DFT results

r²SCAN gives Cs2TlSc(BO3)2 (P21) a shear modulus of 5 GPa and a Young's modulus of 15 GPa.